According to r2SCANh, Ag2HgGeS4 (Pc) has a formation energy of -0.3 eV atom⁻¹. At the r2SCAN shifted to the HSE06 gap level, Fe1 P3 (P1̄, no. 2) shows a computed excess of the optical onset over the energy gap of 0.32 eV, a threshold energy for direct absorption of 10 per micrometer of 2.49 eV, a direct contribution to the absorption coefficient at 589 nm of 0.22 per μm and a maximum theoretical PV efficiency for a 0.5-micrometer-thick absorber (direct absorption only) of 16.6 %.